DFT results

r2SCAN+rVV10 with HSE06 band edges run on ordered Mg0.5Cd0.5SnAs2 (I-4), carbon incorporated on the arsenic sublattice (C_As), in the growth that favours it most finished: formation energy E_f of the defect with charge 0 for a Fermi level at the top of the valence band = 3.29 eV, formation energy E_f of the defect with charge -1 for a Fermi level at the top of the valence band = 3.31 eV
r2SCAN run on chalcopyrite MgSiAs2 finished: G = 32 GPa, Young's modulus (Y) = 83 GPa
r2SCAN+rVV10 run on Ag(111)–OsO2(110) interface finished: work of interfacial separation per unit area = 1.42 J/m², work of adhesion (limited to the metal's work of cohesion) = 1.42 J/m², angle of contact = 81 degrees, metal–substrate distance = 1.76 Å
HSE06 run on ScAgCaS3 (P21/m), strontium incorporated on the silver sublattice (Sr_Ag) finished: (+1/0) defect level above the top of the valence band = 1.54 eV, (+1/0) defect level below the bottom of the conduction band = 0.02 eV
r2SCAN+rVV10 with HSE06 band edges run on hexagonal GdInO3(10-10)/zinc-blende AlSb(100) (remark: 4f levels left out) finished: valence band offset ΔE_v (positive if lower in AlSb) = -3.11 eV, conduction band offset ΔE_c (positive if lower in AlSb) = -1.12 eV
r2SCAN run on ZnHgMgSe3 (P3m1), -3% biaxial strain in the (11-20) plane finished: V/N = 25.3 Å3/atom
Boltzmann equation in r2SCAN+U run on ReNiDy2O6 (P21/c) (remark: without scattering by spins) finished: ratio of κ_ph along the most conductive direction to that along the least conductive (300 K, Boltzmann equation, r²SCAN+U) = 1.22, r2SCAN+U BTE phonon thermal conductivity κ_ph in the direction of poorest heat conduction at 300 K = 3.69 W/(m·K), r2SCAN+U BTE lattice thermal conductivity κ_lat at 300 K, averaged over x, y and z = 3.99 W/(m·K)
r2SCAN run on Hf3CaNa2O8 (R3m) finished: computed lowest direct bandgap including spin-orbit interaction = 4.87 eV
r2SCAN run on MnHfB4 (Pbam) finished: Hf 5d PDOS per atom integrated over occupied states = 2.9, Hf 5d-band center vs. E_F (occupied states) = -4.55 eV, Mn 3d PDOS per atom integrated over occupied states = 5.8, Mn 3d-band center vs. E_F (occupied states) = -2.70 eV, B 2p PDOS per atom integrated over occupied states = 2.6, B 2p-band center vs. E_F (occupied states) = -5.65 eV
r2SCAN run on AlZn2AgO4 (I-42m), at 600 K finished: frequency ω at which the normalized cumulative κ_L of 100 nm grains reaches 50% = 95 cm⁻¹, frequency ω at which the normalized cumulative κ_L of 100 nm grains reaches 90% = 196 cm⁻¹
r2SCAN+U run on norbergite-type Fe3BO6 (remark: without LO-TO splitting) finished: highest phonon wavenumber at q = 0 (without LO–TO splitting) = 1009 cm⁻¹
r2SCAN run on GaRh2Mg (P63/mmc), neutral vacancy on the gallium sublattice (V_Ga) finished: vacancy-induced Δμ_tot = 0.00 μ_B